First-principles data

With SevenNet-0 (machine-learned potential), we obtain for Fe2MnB2 (space group P4/mbm, #127) (remark: doubtful: it relaxed to a cell whose proportions differ from the given one's by over 8%) a mean atomic volume of 9 Å³ per atom. With r2SCAN+rVV10, we obtain for B1 BaS an electron DOS effective mass of 1.1 m_e, a Nc at 300 K of 2.8e+19 cm⁻³, a splitting between the lowest and second-lowest conduction bands of 3.77 eV, a mh of 0.88 m_e, a m*_DOS,h of 3.0 m_e and a valence band effective density of states Nv at 300 K of 1.3e+20 cm⁻³. Calculations on WNi4Pt (space group F-43m, #216) with r²SCAN yield a μ_0M_s of 0.19 T and a DOS spin polarization at EF of 6 %. Calculations on electrons in MgZrO3 (space group R-3, #148) with r2SCAN + SOC yield a max. power factor/τ (T = 300 K) of 30 ×10¹⁰ W/(m K² s), a max. power factor/τ (T = 600 K) of 35 ×10¹⁰ W/(m K² s) and a max. power factor/τ (T = 900 K) of 36 ×10¹⁰ W/(m K² s).